DFT results

Zr2Si2AsS (P4/nmm)
functional: r2SCAN meta-GGA
volume of the unit cell (12 atoms): 211.1 Å³